Simulation summary

HSE06 with r²SCAN's spin-orbit shift run on MoSe2/BiBrTe vdW heterojunction finished: calculated energy gap of BiBrTe = 1.41 eV, calculated energy gap of MoSe2 = 1.79 eV